Simulation summary

triclinic Zn15BeGa8O16N8 (space group P1) by B3LYP → volume per atom 11.9 Å³/atom
TlIn5S6 (space group P21/m), (101) surface by r2SCAN+rVV10 → E_surf 0.40 J/m2
orthorhombic cesium lithium dysprosium sulfide CsLiDy2S4 (space group Cmcm) by r2SCAN+rVV10 → conduction-band density-of-states effective mass 0.68 m_e, effective DOS Nc (T = 300 K) 1.4e+19 cm^-3, ΔE to next CB 0.04 eV, effective mass of holes 1.5 m_e, m*_DOS,h 3.1 m_e, valence band effective density of states Nv at 300 K 1.4e+20 cm^-3
β-V2N (space group P-31m) by DFT-PBEsol → ΔHf -1.12 eV/atom [lab value: formation enthalpy = -264.5 kJ/mol (298 K)]
L12 CrPd3 by DFT-r2SCAN → principal component of the electric field gradient at the chromium site 0.00 ×10²¹ V/m², principal component of the electric field gradient at the palladium site -3.97 ×10²¹ V/m², quadrupole asymmetry parameter for palladium 0.00, modulus of the palladium nuclear quadrupole coupling e²Qq/h 63.3 MHz, frequency of the uppermost Pd NQR line 19.0 MHz
monoclinic Ni2(SeO3)(SeO4) (space group Cm) by r2SCAN+U+rVV10 → AFM–PM transition temperature TN 3.9 K, mean-field transition temperature TMF 22 K, paramagnetic Curie temperature θp -29 K, bandwidth of spin-wave excitations 5.6 meV, spin-wave velocity vsw (maximum) 2.4 km/s
CoB (space group P63/mmc) by DFT-r2SCAN → frequency of the lowest Γ-point optical mode (negative values denote imaginary frequencies) 276.6 cm^-1
rhombohedral lithium zirconium chloride Li2ZrCl6 (space group R-3) by HSE12s → theoretical minimum direct band gap 5.243 eV
rhombohedral copper cobalt sulfide Cu3Co3S8 (space group R-3m) by DFT-r2SCAN → bulk modulus 115 GPa
tetragonal intermetallic Sr2Rh4PtSn3 (space group P-4m2) by DFT-r2SCAN → ρλ along the worst axis 30.1 ×10⁻¹⁶ Ω m²
orthorhombic calcium cadmium arsenide Ca2CdAs2 (space group Cmc2_1), (011) facet by DFT-r2SCAN (remark: may be polar) → E_surf 0.80 J/m2
tetragonal intermetallic W5Mo4 (space group I4/mmm), biaxial ε∥ = -1%, (100) plane by DFT-r2SCAN → volume per atom 15.6 Å³/atom
rhombohedral Ni2Fe3Ti(PO4)6 (space group R3) by r2SCAN+U → bare plasma frequency ωpl 0.73 eV, RMS Fermi velocity 0.94 ×10⁵ m/s, ρ0 × λ 92.5 ×10⁻¹⁶ Ω m², smallest principal plasma frequency 0.52 eV, highest plasma frequency ωp in any direction 0.81 eV, ρλ product along the best axis 76.6 ×10⁻¹⁶ Ω m²
monoclinic potassium cobalt titanium sulfide KCoTiS3 (space group P2_1/m) by DFT-r2SCAN → net magnetic moment μ 0.00 μB per atom
baddeleyite-structured HfO2 (−111) with an Au (001) overlayer by r2SCAN+rVV10 (remark: this method failed a lab check: a work of adhesion's change between two substrates) → work of separation W_sep 0.85 J/m2, min(W_sep, 2γ_metal) 0.85 J/m2, contact angle 113 degrees
orthorhombic RbKAu2SeS (space group Amm2), biaxial ε∥ = +0.5%, (001) plane by DFT-PBEsol (remark: without LO-TO splitting) → maximum zone-center phonon frequency (no LO-TO splitting) 328 cm^-1
cubic zinc oxide ZnO (space group Pm-3n) by DFT-r2SCAN → average Bader volume per Zn atom 12.3 Å³, average Bader volume per O atom 15.5 Å³
Rb2AgVS4 (space group Fddd) by r2SCAN and r2SCAN+rVV10 → highest polar longitudinal optical phonon frequency 480 cm^-1
tetragonal intermetallic Ti3CrIr2 (space group P4/mmm) by DFT-r2SCAN → magnetic moment at the Cr site 1.04 Bohr magnetons, magnetic moment at the Ir site -0.04 Bohr magnetons
kappa-phase Hf9W4S by DFT-r2SCAN → N_5d(EF) of Hf in states/(eV·Hf atom) 0.75, N_5d(EF) of W in states/(eV·W atom) 0.52, N_3p(EF) of S in states/(eV·S atom) 0.052
Sc3RhC4 (space group C2/m) by DFT-r2SCAN (remark: metallic, and in good metals electrons carry most of the heat) → B/G ratio 1.51, longitudinal wave velocity 8.35 km/s, transverse speed of sound 4.95 km/s, vm 5.49 km/s, characteristic Debye temperature Θ 722 K, minimum lattice thermal conductivity κ_min 2.0 W/m·K
cubic Ca4P6N12S (space group I-43m), free carriers (electrons) by r2SCAN with spin–orbit coupling → Seebeck coefficient at 600 K and a carrier concentration of 1e+18 cm⁻³ -513 μV K⁻¹, Seebeck coefficient at 600 K and a carrier concentration of 1e+19 cm⁻³ -318 μV K⁻¹, Seebeck coefficient at 600 K and a carrier concentration of 1e+20 cm⁻³ -148 μV K⁻¹, Seebeck coefficient at 600 K and a carrier concentration of 1e+21 cm⁻³ -88 μV K⁻¹
Ni (100) contact to GaS monolayer by r2SCAN+rVV10 → unrelaxed work of separation W_sep 1.255 J/m2, sheet-to-surface distance 1.978 Å, WF of the contact 5.028 eV, VL shift on addition of the two-dimensional layer -0.633 eV
rhombohedral CdAlSbSe (space group R3m), mobile holes (h⁺) by HSE06 with spin–orbit coupling → peak thermoelectric power factor per relaxation time at 300 K 3.2 ×10¹⁰ W/(m K² s), peak thermoelectric power factor per relaxation time at 600 K 10 ×10¹⁰ W/(m K² s), peak thermoelectric power factor per relaxation time at 900 K 20 ×10¹⁰ W/(m K² s)